1. AuSn [No. 70]: WC volume of the conventional unit cell 711.1 Å³, number of formula units Z 16, volume per atom 22.22 Å³
2. Zr8MnNi [No. 12]: r2SCAN volume of the conventional unit cell (20 atoms) 408.5 Å³